DFT results

Crystal	Space group	Theory	Remark	net magnetic moment μ [μB per atom]
CaPbF6	Fm-3m	DFT-r2SCAN	-	0.00
MgZrO3	R3c	DFT-r2SCAN	-	0.00
ZnAl	P4/nmm	DFT-r2SCAN	-	0.00
Ag2PbNpBr8	P-1	r2SCAN+rVV10	-	0.25
Tm4Mn4Sn7	I4/mmm	DFT-r2SCAN	4f moments left out	0.00
EuIn2Se2S2	Cccm	r2SCAN+rVV10	-	0.00
VS2	Fmm2	r2SCAN+rVV10	-	0.00
Cs2OsF6	I4/mmm	DFT-r2SCAN	-	0.00
PrMg4Pd2	P4_2/mnm	DFT-r2SCAN	4f moments left out	0.00
Cu3TiCl2F6	C2/m	r2SCAN+U	-	0.08
Cs2NiPd3F12	C2/m	r2SCAN+U	-	0.00
Hf2Si2TeSe	P4mm	r2SCAN+rVV10	-	0.00
V6PdSb	Pm-3	PBEsol+SOC	-	0.19
Mg2GaPN4	Pmn21	r2SCAN+rVV10	-	0.00
AgVSe2	Pbcm	DFT-r2SCAN	-	0.00
W2Mo2Mn3	P6/mmm	DFT-r2SCAN	-	0.00